Calculated properties

Task: estimate the a thermal average over PBEsol's bands (fitted to HSE06's, with spin-orbit coupling) result for B1 thallium chloride (carriers: electrons).
Answer: n-type conductivity effective mass from HSE06 bands 0.360 m_0

Q: What does a thermal average over PBEsol's bands (fitted to HSE06's) give for 2H ε-gallium selenide (carriers: electrons)?
A: The n-type conductivity effective mass from HSE06 bands is 0.233 m_0.